[r²SCAN] ZrPdP (space group P-62m): mean Bader basin volume (Zr) = 13.7 Å³, mean Bader basin volume (Pd) = 17.0 Å³, mean Bader basin volume (P) = 17.4 Å³
[HSE] KCu2VS4 (space group Ama2): electronic permittivity = 5.03, refractive index = 2.24, birefringence = 0.260, reflectance below the gap = 0.147, electronic polarisability = 24.2 Å³ per formula unit
[GGA-PBEsol] Co7Pd (space group P-6m2), -0.5% (10-10) biaxial strain: volume = 11.0 Å³/atom
[r²SCAN+rVV10] K3PuZr2Te6 (space group C2/m): band centre from the Fermi level (filled shells, Zr 4d) = -2.95 eV, electrons per atom (filled shells, Te 5s) = 1.7, band centre from the Fermi level (filled shells, Te 5s) = -11.64 eV, electrons per atom (filled shells, Te 5p) = 4.7, band centre from the Fermi level (filled shells, Te 5p) = -3.26 eV
[r²SCAN + SOC] LiScP2O7 (space group P2_1), positive charge carriers (holes) (remark: The holes are so heavy that they may hop rather than move in bands, which the calculation assumes): Seebeck coefficient at 900 K (doping 1e+18 per cm³) = 826 μV/K, Seebeck coefficient at 900 K (doping 1e+19 per cm³) = 628 μV/K, Seebeck coefficient at 900 K (doping 1e+20 per cm³) = 429 μV/K, Seebeck coefficient at 900 K (doping 1e+21 per cm³) = 227 μV/K
[r²SCAN + SOC] anti-bixbyite Zn3N2, positive charge carriers (holes) (remark: The undoped crystal's own electrons and holes change the coefficient by 10 μV/K or more up to 10¹⁹ per cm³ at 300 K, up to 10²⁰ at 600 K and up to 10²⁰ at 900 K, and the second set's often at heavier doping and lower temperature too. Those values, of which some even have their sign reversed, hang on the gap, and on giving electrons and holes the same relaxation time. r2SCAN usually makes a gap too narrow. HSE06 gives these bands a gap of 0.93 eV): Seebeck coefficient at 300 K (doping 1e+18 per cm³) = -16 μV/K, Seebeck coefficient at 300 K (doping 1e+19 per cm³) = 401 μV/K, Seebeck coefficient at 300 K (doping 1e+20 per cm³) = 248 μV/K, Seebeck coefficient at 300 K (doping 1e+21 per cm³) = 87 μV/K
[HSE06+D3] tetragonal perovskite BaTiO3: calculated least direct gap = 3.72 eV; vs observed: smallest direct gap 3.05 eV (298 K, optical absorption)
[GGA-PBEsol] K4NaAt5 (space group R-3m): hole mass (harmonic mean over directions) = 0.829 m_e, shear modulus (Hill average) = 5.63 GPa, Young's modulus (Hill average) = 14.58 GPa, elastic constant C11 = 18.52 GPa, elastic constant C12 = 6.97 GPa